| compound | symmetry | theory | result |
|---|---|---|---|
| Ti$_{3}$VC$_{2}$N$_{2}$ | #160 | DFT-r2SCAN | unit cell volume (hexagonal axes) 229.7 Å³; number of formula units Z 3; volume per atom 9.571 Å³ |
| Ba$_{2}$In$_{2}$Bi$_{3}$ | #12 | r2SCAN+rVV10 | unit cell volume 1046 Å³; number of formula units Z 4 |
| K$_{4}$CdAs$_{2}$ | #166 | DFT-r2SCAN | unit cell volume (hexagonal axes, 21 atoms) 807.2 Å³ |
| Tl$_{2}$InPaF$_{8}$ | #119 | DFT-r2SCAN | unit cell volume 460.8 Å³; number of formula units Z 2 |